Simulation summary

r2SCAN+rVV10 gives BFS (space group No. 156) (remark: doubtful: it includes the strain energy of another functional's geometry) a formation energy from the elements of -1.6 eV atom⁻¹.
SCAN gives CaMo2O8Pb (space group No. 82) (remark: doubtful: it includes the strain energy of another functional's geometry) a formation energy from the elements of -2.4 eV atom⁻¹.
r2SCAN gives Br4Pb6SeTe3 (space group No. 1) a formation energy from the elements of -0.8 eV atom⁻¹.
r2SCAN gives BaBi2Pb (space group No. 63) a formation energy from the elements of -0.5 eV atom⁻¹.
HSE06+D3(BJ) predicts that C3H3N7S3 (space group No. 2) has a formation energy from the elements of 0.3 eV atom⁻¹.
r2SCAN predicts that Li8NbO6 (space group No. 2) has a formation energy from the elements of -2.2 eV atom⁻¹.
SG4 predicts that GeMg2Sb4Si (space group No. 82) has a formation energy from the elements of 0.0 eV atom⁻¹.
WC predicts that Ga2Ge3La4Sn3 (space group No. 5) (remark: doubtful: it includes the strain energy of another functional's geometry) has a formation energy from the elements of -0.6 eV atom⁻¹.
HSE06 gives AgHg2GaSe3S (space group Cm) a formation energy from the elements of -0.4 eV atom⁻¹.
GAM gives As4NbTa (space group No. 8) a formation energy from the elements of -0.1 eV atom⁻¹.
HSE06 gives Ga2Te3 (space group No. 109) (remark: doubtful: it includes the strain energy of another functional's geometry) a formation energy from the elements of -0.4 eV atom⁻¹. Experiment gives Ga2Te3 (F-43m) a formation enthalpy of -193 kJ/mol (298 K, calorimetry).
PBEsol predicts that Al4CrFe5 (space group No. 123) has a formation energy from the elements of -0.3 eV atom⁻¹.
r2SCAN predicts that Ga3Pt2Sc3 (space group No. 189) has a formation energy from the elements of -1.0 eV atom⁻¹.
r2SCAN+rVV10 gives C40 Si2Ta (space group No. 181) a formation energy from the elements of -0.5 eV atom⁻¹. Experiment gives it a formation enthalpy of -28.5 kcal/mol (hexagonal, 298 K).
r2SCAN predicts that CdGeK2S4 (space group No. 121) has a formation energy from the elements of -1.0 eV atom⁻¹.
HSE06+D3 predicts that Ir3La (space group No. 166) has a formation energy from the elements of -0.6 eV atom⁻¹.